{"formula": "Ba1 Cu1 Se3 Y1", "sg": "P21/m", "xc": "r2SCAN+rVV10 shifted to the HSE06 gap", "calculated onset above band gap [eV]": 0.84, "onset of direct absorption at 10 per μm [eV]": 3.25, "direct absorption at 589 nm [per μm]": 0.41, "efficiency of an ideal solar cell 0.5 μm thick by direct absorption [%]": 11.4}
{"formula": "Pt2SeS", "sg": "P-4m2", "xc": "DFT-r2SCAN", "energy above hull [meV/atom]": 23, "cohesive energy [eV/atom]": 4.66, "density [g/cm³]": 10.34, "formation energy with spin-orbit coupling [eV/atom]": -0.415}
{"formula": "Cu2 Zn3", "sg": "Imma", "xc": "DFT-r2SCAN", "permittivity at 633 nm (ε1)": -24, "permittivity at 633 nm (ε2)": 12}
{"formula": "amorphous As35Sb12Te53", "xc": "r2SCAN+rVV10", "remark": "a learned potential made the glass; this method failed its lab check; its conductivities tend to be low", "Allen-Feldman thermal conductivity (100 K) [W/(m K)]": 0.129, "Allen-Feldman thermal conductivity (150 K) [W/(m K)]": 0.134, "Allen-Feldman thermal conductivity (200 K) [W/(m K)]": 0.136, "Allen-Feldman thermal conductivity (250 K) [W/(m K)]": 0.136, "Allen-Feldman thermal conductivity (400 K) [W/(m K)]": 0.137, "Allen-Feldman thermal conductivity (500 K) [W/(m K)]": 0.138}
{"formula": "Hf1 In2 O5", "sg": "Pnma", "xc": "DFT-r2SCAN", "rms displacement at 298 K (O, a) [Å]": 0.094, "rms displacement at 298 K (O, b) [Å]": 0.085, "rms displacement at 298 K (O, c) [Å]": 0.088}
{"formula": "erbium digermanate (Er2Ge2O7)", "sg": "P41212", "case": "Al substitutional on Ge (Al_Ge)", "xc": "r2SCAN with HSE06 band edges", "remark": "further charges may be stable", "unpaired electrons (charge 0)": 1, "unpaired electrons (charge -1)": 0.00}
{"formula": "K2 O6 Si2 Zn1", "sg": "C2221", "case": "at 300 kelvin", "xc": "DFT-r2SCAN", "lattice thermal conductivity (a) [W/(m K)]": 1.1, "lattice thermal conductivity (b) [W/(m K)]": 1.3, "lattice thermal conductivity (c) [W/(m K)]": 1.9}
{"formula": "Au1 Ca1 Pd2", "sg": "R-3m", "xc": "DFT-r2SCAN", "elastic constant (C11) [GPa]": 168, "elastic constant (C12) [GPa]": 82.5, "elastic constant (C13) [GPa]": 77.2, "elastic constant (C33) [GPa]": 198, "elastic constant (C44) [GPa]": 31.5, "elastic constant (C14) [GPa]": 9.6}
{"formula": "Cu1 Ga1 Ge1 S4", "sg": "I-4", "xc": "DFT-HSE06", "calculated least direct gap [eV]": 2.16, "calculated band gap with spin-orbit coupling [eV]": 2.15, "density [g/cm³]": 3.89, "energy above competing phases [meV/atom]": 33, "experimental value": "Cu1 Ga1 Ge1 S4 (tetragonal): density 3.83 g/cm³ (directly measured)"}
{"formula": "molybdenum(IV) selenide (MoSe2)", "sg": "C2/m", "case": "under biaxial strain of +0.75% in the (100) plane", "xc": "vdW-DF2", "volume [Å³ per atom]": 24.0}
{"formula": "Al1 Cu1 Mg30 O32", "sg": "P4/mmm", "xc": "DFT-r2SCAN", "lattice thermal conductivity in its best direction at 300 K by the Boltzmann equation in r2SCAN [W/(m K)]": 20.41}
{"formula": "Ga2 O7 Sr4", "sg": "P21/c", "xc": "r2SCAN + SOC", "valence spin splitting [meV]": 0.00, "valence spin splitting coefficient α [eV Å]": 0.00, "conduction spin splitting [meV]": 0.00, "conduction spin splitting coefficient α [eV Å]": 0.00}